DFT results

With r²SCAN+rVV10, we obtain for the cubic VN (100)/cubic SrSe (100) interface (remark: this method failed a lab check: work of separation) a W_sep of 0.57 J m-2. With DD-RSH-CAM, we obtain for a hydrogen interstitial defect (Hᵢ) in trigonal Ca₂SrSe₃ in P-3m1 an E(+/-) - E_VBM of 2.08 eV and an E_CBM - E(+/-) of 1.53 eV. Calculations on orthorhombic NaCs₂GeSb₂ in Ibam with r²SCAN+rVV10 yield a D(EF) of 0.27 per eV per atom. With r²SCAN+rVV10 with HSE06 band edges, we obtain for Im-3m Ta(110) on F-43m InP(110) (remark: this method failed a lab check: a barrier's change between two metals on one substrate) an electron injection barrier of 0.273 eV and a hole injection barrier of 1.11 eV. Calculations on triclinic Fe₃Mg₈Cu₉Sb₄O₂₇ in P1 with r²SCAN+U yield a mean atomic volume of 12 Å^3/atom. Calculations on a largely disordered LaNb/a-HfSiO₄ gate stack, interfacial oxygen 2 nm⁻² with DFT (r2SCAN) (remark: a learned potential made the glass) yield a work function Φ of the detached electrode of 2.603 eV and an unrelaxed interfacial separation energy per unit area of 3.271 J m-2. Calculations on cubic Sn₁₂SrNa₁₀ in I-43m (for T = 300 K) with DFT (r2SCAN) yield an upper cut-off frequency enclosing 50% of the integrated spectral thermal conductivity κ(ω) for 100 nm grains of 20 cm⁻¹ and an upper cut-off frequency enclosing 90% of the integrated spectral thermal conductivity κ(ω) for 100 nm grains of 81 cm⁻¹. Calculations on triclinic VSe₂N₃Cl₂ in P-1 with rev-vdW-DF2 yield a mean atomic volume of 19 Å^3/atom. Calculations on Mg3MoN4 in Pmn21 (ion: Mg, by: vacancy, directions: 1) with a learned potential (on structures that it relaxed and DFT didn't) yield an activation energy for magnesium migration by the vacancy mechanism along the most favourable path, from a machine-learned interatomic potential of 1.38 eV. Calculations on C10H11CrNO2 in P21/m with r²SCAN+rVV10 yield an E_above_hull of 326 meV per atom, an energy of cohesion of 4.82 eV per atom and a crystallographic density Dx of 1.56 g/cc. With vdW-DF3-opt2, we obtain for tetragonal MgSr₂BN₃ in P4/mmm a lowest zone-centre optic mode frequency (negative when imaginary) of -193.5 cm⁻¹. With DFT (r2SCAN), we obtain for LiAuAl in P63/mmc an interband part of Im ε(ω) at a photon energy of 0.5 eV of 54, an interband part of Im ε(ω) at a photon energy of 0.75 eV of 65, an interband part of Im ε(ω) at a photon energy of 1 eV of 40, an interband part of Im ε(ω) at a photon energy of 1.25 eV of 29, an interband part of Im ε(ω) at a photon energy of 1.5 eV of 23 and an interband part of Im ε(ω) at a photon energy of 2 eV of 13. With DFT (r2SCAN), we obtain for La2ReO5 in I4/m a largest ωLO among the polar modes of 693 cm⁻¹. Calculations on orthorhombic Hf₃O₃N₂ in Cmcm (start: r²SCAN) with GW (G₀W₀@r²SCAN) yield a calculated band gap of 5.0 eV. With DFT (PBEsol), we obtain for Li2HfP2 in P-3m1 a density of states within about 0.2 eV of the Fermi energy of 0.101 states/eV per atom, a Hill shear modulus of 52.02 GPa, a VRH Young's modulus of 125.3 GPa, an elastic stiffness c11 of 149.0 GPa, an elastic stiffness c12 of 40.26 GPa and an elastic stiffness c13 of 37.07 GPa. Calculations on trigonal Pb₃Al₂La₂Ge in P3m1 (+0.8% strain applied along the [11-20] axis) with DFT (PBEsol) yield a density of states within about 0.2 eV of the Fermi energy of 0.550 states/eV per atom, an elastic strain energy of 0.166 meV per atom and an applied uniaxial stress (σ > 0 for tension) of 0.306 GPa. With DFT (r2SCAN), we obtain for monoclinic SnGa₆In₅ in C2/m a bare Drude plasma energy of 9.33 eV, a smallest principal value of unscreened ħω_p of 8.81 eV, a first (lowest) plasmon energy of 12.29 eV, a Q_LSP (−ε′/ε″) at 633 nm of 2.1, a solar absorptance αs (opaque) of 10 % and a daylight transmittance of a 10 nm film of 11 %. Calculations on MgPt4AgSb in P4/mmm with hybrid DFT (HSE06) yield a mean atomic volume of 17 Å^3/atom. With r²SCAN+rVV10, we obtain for monoclinic TlNa₃K₂Br₆ in C2/m an E_above_hull of 19 meV per atom, an energy of cohesion of 3.07 eV per atom, a crystallographic density Dx of 3.80 g/cc and a formation energy per atom including spin-orbit coupling of -1.684 eV per atom. With DFT (r2SCAN), we obtain for rhombohedral Cu₈Mg₃Ge in R3m a width of the photon-energy range with hyperbolic dispersion of 0.00 eV and an average interband ε₂ between 800 and 2500 nm of 57. Calculations on a (10-1)-oriented monoclinic Pb₃SI₃Br surface in P2₁/m (terminated by I (out of PbIBr) over PbBr (out of PbIBr) and Pb, from the bulk band edges) with r²SCAN+rVV10 yield a surface electron affinity of 4.0 eV. Calculations on Fm-3m Cs2PtCl6(111) on R-3m RbDyO2(0001) with r²SCAN+rVV10 with HSE06 band edges (remark: 4f levels left out) yield a band offset VBM(Cs₂PtCl₆) − VBM(RbDyO₂) of -1.81 eV and a band offset CBM(Cs₂PtCl₆) − CBM(RbDyO₂) of -3.70 eV. Calculations on tetragonal Pt₂Y₅As in I4/mcm with DFT (r2SCAN) yield an As 4p PDOS per atom integrated over occupied states of 4.0 and a centroid of the occupied As 4p PDOS (EF = 0) of -3.17 eV. Calculations on tetragonal ZnAuIrNb in P4mm with DFT (r2SCAN) yield a calculated band gap of 0.0 eV.